DFT results

Calculations on ScHCl (space group R-3m) with r²SCAN+rVV10 yield a ⟨q_Bader⟩(Sc) of 1.64 e, a ⟨q_Bader⟩(H) of -0.89 e and a ⟨q_Bader⟩(Cl) of -0.74 e. Calculations on cubic Ni₅S₈ (space group F-43m, #216) with r²SCAN yield a ⟨q_Bader⟩(Ni) of 0.70 e and a ⟨q_Bader⟩(S) of -0.44 e.